monolayer SnSe on VSe2 by r2SCAN+rVV10 -> work of separation without relaxation 0.370 J m⁻², monolayer–substrate separation 3.23 Å, WF of the contact 5.22 eV, VL shift on addition of the two-dimensional layer -0.491 eV
Zn3Mn2Cr4N3 (space group C2/c) by r2SCAN meta-GGA -> net magnetic moment μ 0.00 μB per atom
Hf4CN (space group P-3m1) by r2SCAN meta-GGA -> ρ_calc 12.83 g cm⁻³, decomposition energy ΔEd (compound minus competing phases) 53 meV per atom, cohesive energy (E_coh) 7.34 eV atom⁻¹, electronic DOS g(EF) 0.71 per eV per atom
Sc2Bi (space group P4/nmm) by r2SCAN meta-GGA -> imaginary part of the interband dielectric function at 0.5 eV 31, imaginary part of the interband dielectric function at 0.75 eV 19, imaginary part of the interband dielectric function at 1 eV 17, imaginary part of the interband dielectric function at 1.25 eV 15, imaginary part of the interband dielectric function at 1.5 eV 18, imaginary part of the interband dielectric function at 2 eV 11
HfCuBa2S5 (space group Cmc2_1) by r2SCAN+rVV10 -> number of 5p electrons per barium atom in filled states 6.0, band center ε_5p − EF of occupied Ba states -12.16 eV, number of 3d electrons per copper atom in filled states 9.5, band center ε_3d − EF of occupied Cu states -2.30 eV, number of 5d electrons per hafnium atom in filled states 2.6, number of 3p electrons per sulfur atom in filled states 5.0
Cmc21 Ge2ON2(010) on R3m InSe(0001) by r2SCAN+rVV10 -> W_sep 0.32 J m⁻², smallest cross-interface atomic separation 2.85 Å, potential step due to the interface dipole 0.78 eV
Ir7Mg4As6 (space group Im-3m) by r2SCAN meta-GGA -> ħω_ph at 50% of cumulative ρ(77 K) 11 meV
Mo4BiCs5O16 (space group C2/c), hole trapped by its own lattice distortion by r2SCAN meta-GGA -> self-trapping energy EST 0.84 eV, level position above the VBM 1.85 eV, structural distortion energy ΔE_dist 1.01 eV